Computed values

Fe₂Mn₂Se₅ (space group Cm); r2SCAN; magnetic moment: 0.01 μB/formula unit
Ru5ZnAl7 (space group P4/nmm); r2SCAN; magnetic moment: 0.00 μB/formula unit
CoCrGe (space group P6₃/mmc); mBEEF (remark: other calculations of this phase find no net moment); magnetic moment: 3.38 μB/formula unit
CdI2-type ZrSe₂; optB86b-vdW; net moment per formula unit: 0.00 μB
CoRb₂F₄ (space group I4/mmm); BLYP (remark: other calculations of this phase find no net moment); magnetic moment: 3.00 μB/formula unit
Cd₄Ni (space group Im3̄m); revTPSS; magnetic moment: 0.00 μB per formula unit
PtMnSb (space group P4/nmm); SCAN (remark: another spin order may be lower); total spin moment per formula unit: 4.08 μB
Al₃UC₃ (space group P6₃/mmc); r2SCAN (remark: the magnetic order is undecided); total magnetic moment: 0.00 μB/formula unit
VNi₃O₅ (space group P1̄); r²SCAN+U; total magnetic moment per formula unit: 0.00 μB
AlSrSiH (space group P3m1); r²SCAN+rVV10; magnetic moment: 0.00 μB/formula unit
YCoB₂O₆ (space group C2); r²SCAN+U; total spin moment: 0.00 μB per formula unit
RuK₂Cs₂O₄ (space group C2/m); r2SCAN; total magnetic moment: 0.00 μB/formula unit